First-principles data

Calculations on MnFeCo2Ni4 [Pmm2] with DFT-PBEsol yield a unit-cell volume of 85.35 Å³, a number of formula units Z of 1 and a volume per atom of 10.67 Å³. With DFT-PBEsol, we obtain for NbPd6Au2 [Immm] a unit cell volume of 274.8 Å³ and a number of atoms in the cell of 18. Calculations on WZr2TiN4 [Pmm2] with MS2 yield a volume of the conventional unit cell (8 atoms) of 86.12 Å³. Calculations on tantalum(IV) telluride (TaTe2) [P-62c] with r2SCAN+rVV10 yield a volume of the unit cell of 1207 Å³ and a number of formula units Z of 14. With SevenNet-l3i5 (machine-learned potential), we obtain for TaWCo6 [P-6m2] a volume of the unit cell (Z = 1) of 94.66 Å³ and a volume per atom of 11.83 Å³. Calculations on ordered GeS0.5Se0.25Te0.25 [Pm] with DFT (LDA) yield a volume of the conventional unit cell of 171.8 Å³ and a number of atoms in the cell of 8. Calculations on K2In2S3Te [C2] with DFT-r2SCAN yield a cell volume V (16 atoms) of 511.3 Å³. Calculations on Ga6Sb5Bi [P-4m2] with DFT-r2SCAN yield a unit cell volume (12 atoms) of 352.1 Å³ and a volume per atom of 29.34 Å³. Calculations on Ba2AuP [Fm-3m] with DFT-r2SCAN yield a volume of the conventional unit cell of 488.7 Å³ and a number of formula units Z of 4. With PET-OMat-S (machine-learned potential), we obtain for PdCoOS [R3m] a unit cell volume (hexagonal axes) of 158.8 Å³ and a number of formula units Z of 3. Calculations on RbInNpCl6 [P42nm] with r2SCAN+rVV10 yield a unit cell volume of 649.8 Å³ and a number of atoms in the cell of 18. Calculations on Ta6WPt [I4/mmm] with r2SCAN+D3(BJ)+SOC yield a cell volume of 272.8 Å³, a number of atoms in the cell of 16 and a volume per atom of 17.05 Å³.